First-principles data

Q: What does r2SCAN+D4 give for gamma-GaSe in R3m (remark: without LO-TO splitting)?
A: The highest zone-center phonon is 310 cm⁻¹.
Measurements on it find a highest zone-centre phonon of 307.4 cm⁻¹ (γ, single crystal, 298 K, A1 mode, Raman scattering).